Simulation summary

hexagonal AuGaHf$_{4}$N$_{2}$ [No. 187]; r2SCAN+SOC; unit cell volume (Z = 1): 124.6 Å³; volume per atom: 15.57 Å³
monoclinic MgN$_{8}$Si$_{4}$Zn$_{3}$ [No. 5]; PET-OMat-S+D3(BJ) (machine-learned potential); cell volume V: 331.1 Å³; number of atoms in the cell: 32; volume per atom: 10.35 Å³
CdSnSbAs [I212121]; r2SCAN+rVV10; unit-cell volume (16 atoms): 497.4 Å³; volume per atom: 31.09 Å³
tetragonal Ag$_{3}$S$_{2}$Se [No. 123]; PBE; conventional cell volume: 111.3 Å³; number of atoms in the cell: 6; volume per atom: 18.55 Å³
C8H6ClN [P-1]; PET-OMAD-S+D3(BJ) (machine-learned potential); cell volume V (Z = 2): 341.6 Å³; volume per atom: 10.68 Å³
Ba3BiRuIrO9 [Cc]; r2SCAN; cell volume: 903.6 Å³; number of formula units Z: 4
tetragonal TaTi [No. 129]; EAM (force field); volume of the conventional unit cell (4 atoms): 71.72 Å³
In3AlP2Sb2 [P3m1]; PBEsol; conventional cell volume: 227.6 Å³; number of atoms in the cell: 8
tetragonal HfO$_{6}$Pb$_{2}$Ti [No. 123]; PBE; conventional cell volume: 133.8 Å³; number of formula units Z: 1
orthorhombic MnTaTi$_{2}$V [No. 42]; MACE-MPA-0 (machine-learned potential); cell volume (Z = 4): 297.4 Å³
rhombohedral Pb$_{14}$Pd$_{3}$Pt$_{3}$ [No. 160]; PBEsol; cell volume (hexagonal axes): 1478 Å³; number of atoms in the cell: 60
trigonal C$_{2}$ScTe$_{2}$Y$_{3}$ [No. 156]; r2SCAN; conventional cell volume (8 atoms): 171.2 Å³; volume per atom: 21.40 Å³
β-Cu$_{3}$Ti; EAM (force field); unit-cell volume (Z = 2): 106.1 Å³
Zn2Ga3Ge5 [P-3m1]; r2SCAN; unit-cell volume: 1629 Å³; number of atoms in the cell: 80
trigonal CNb$_{2}$ [No. 164]; LDA; unit cell volume (3 atoms): 40.91 Å³
tetragonal AuLaTe [No. 129]; r2SCAN; cell volume V: 176.0 Å³; number of formula units Z: 2; volume per atom: 29.33 Å³
monoclinic AgCo$_{2}$Cu$_{3}$ [No. 6]; MACE-MPA-0 (machine-learned potential); unit cell volume: 76.14 Å³; number of formula units Z: 1; volume per atom: 12.69 Å³
trigonal BaSr$_{2}$Te$_{3}$ [No. 164]; LDA; unit cell volume: 219.8 Å³; number of atoms in the cell: 6
Cu₂MgSiTe₄ [#82]; r2SCAN+rVV10; unit cell volume (Z = 2): 438.7 Å³
triclinic CaH$_{4}$O$_{8}$P$_{2}$ [No. 2]; PBE0; unit cell volume (Z = 2): 309.0 Å³; volume per atom: 10.30 Å³
hexagonal AuGaHf [No. 187]; r2SCAN; unit cell volume (6 atoms): 108.7 Å³; volume per atom: 18.12 Å³
In4P2BiSb [Cm]; PET-MAD-S 1.6 (machine-learned potential); volume of the conventional unit cell: 493.2 Å³; number of atoms in the cell: 16
tetragonal Al$_{4}$LuNb$_{2}$ [No. 139]; HSE06; volume of the conventional unit cell (14 atoms): 254.2 Å³
tetragonal InScZn$_{2}$ [No. 123]; OFR2; cell volume: 71.62 Å³; number of atoms in the cell: 4; volume per atom: 17.90 Å³
CsCl-type InSb [No. 221]; PBEsol; volume of the conventional unit cell: 51.85 Å³; number of atoms in the cell: 2; volume per atom: 25.93 Å³
triclinic AsGe$_{8}$MoSi$_{7}$Sn$_{15}$ [No. 1]; r2SCAN; cell volume V: 891.5 Å³; number of atoms in the cell: 32
triclinic Na$_{4}$O$_{5}$Tc [No. 2]; r2SCAN; unit cell volume: 234.2 Å³; number of atoms in the cell: 20
cubic F$_{6}$SiTl$_{2}$ [No. 225]; r2SCAN; cell volume V: 601.6 Å³; number of formula units Z: 4
monoclinic C$_{5}$H$_{3}$Br$_{2}$HgI$_{2}$N [No. 15]; r2SCAN+rVV10; unit cell volume (Z = 8): 2228 Å³
cubic Ca$_{4}$Cu [No. 221]; r2SCAN; cell volume (5 atoms): 185.5 Å³
rock-salt NTi; RPBE; conventional cell volume (Z = 4): 78.30 Å³
Ho2ReB6 [Pbam]; r2SCAN; volume of the conventional unit cell (Z = 4): 384.5 Å³